Calculated properties

r²SCAN+rVV10 run on BiFrPb [Imm2, No. 44] finished: distance to the convex hull = 0.0 meV/atom, ρ = 8.13 g cm⁻³, spin-orbit-corrected formation energy per atom = -0.403 eV/atom
r²SCAN+U run on CeLi2O4V [I-4m2, No. 119] finished: distance to the convex hull = 126 meV/atom, ρ = 5.06 g cm⁻³
r²SCAN+rVV10 run on Ag2Fr2Te4Zr [C222, No. 21] finished: distance to the convex hull = 0.0 meV/atom, ρ = 6.29 g cm⁻³, spin-orbit-corrected formation energy per atom = -0.906 eV/atom
DFT-r2SCAN run on BiCa2O6Ta [Cmc2_1, No. 36] finished: distance to the convex hull = 69 meV/atom, atomization energy per atom = 5.90 eV/atom, ρ = 6.09 g cm⁻³, spin-orbit-corrected formation energy per atom = -2.716 eV/atom
r²SCAN+U run on Co2MnO24P6Ti3 [P1, No. 1] finished: distance to the convex hull = 29 meV/atom, ρ = 3.35 g cm⁻³
r²SCAN+rVV10 run on Br5I7Sr6 [Amm2, No. 38] finished: distance to the convex hull = 77 meV/atom, atomization energy per atom = 3.72 eV/atom, ρ = 3.83 g cm⁻³, spin-orbit-corrected formation energy per atom = -2.079 eV/atom
r²SCAN+rVV10 run on C14H12CdN4O2S2 [P-1, No. 2] finished: distance to the convex hull = 262 meV/atom, atomization energy per atom = 4.91 eV/atom, ρ = 1.87 g cm⁻³
DFT-r2SCAN run on Ag5F6Li [C2/m, No. 12] finished: distance to the convex hull = 28 meV/atom, atomization energy per atom = 3.23 eV/atom, ρ = 6.88 g cm⁻³
r²SCAN+U run on Cu5F8 [C2/m, No. 12] finished: distance to the convex hull = 109 meV/atom, ρ = 5.02 g cm⁻³
DFT-r2SCAN run on Sc6PuO12 [R-3] finished: distance to the convex hull = 17 meV/atom, atomization energy per atom = 6.83 eV/atom, ρ = 5.23 g cm⁻³, spin-orbit-corrected formation energy per atom = -3.624 eV/atom
r²SCAN+rVV10 run on Fr2GdI6K [Fm-3m, No. 225] finished: distance to the convex hull = 34 meV/atom, ρ = 4.69 g cm⁻³, spin-orbit-corrected formation energy per atom = -1.660 eV/atom
DFT-r2SCAN run on EuF6Fr2Rb [Fm-3m, No. 225] finished: distance to the convex hull = 0.0 meV/atom, ρ = 5.62 g cm⁻³, spin-orbit-corrected formation energy per atom = -3.337 eV/atom
r²SCAN+rVV10 run on C8H6FKO3 [P2_1/c, No. 14] finished: distance to the convex hull = 255 meV/atom, atomization energy per atom = 5.10 eV/atom, ρ = 1.74 g cm⁻³
r²SCAN+rVV10 run on Br5CdInSr [C2/c, No. 15] finished: distance to the convex hull = 89 meV/atom, atomization energy per atom = 3.07 eV/atom, ρ = 4.08 g cm⁻³
DFT-r2SCAN run on ClO4PaTi [C2/m, No. 12] finished: distance to the convex hull = 61 meV/atom, atomization energy per atom = 6.69 eV/atom, ρ = 5.36 g cm⁻³, spin-orbit-corrected formation energy per atom = -3.315 eV/atom
DFT-r2SCAN run on Al2Mg2N4Sr [Cm, No. 8] finished: distance to the convex hull = 14 meV/atom, atomization energy per atom = 4.76 eV/atom, ρ = 3.69 g cm⁻³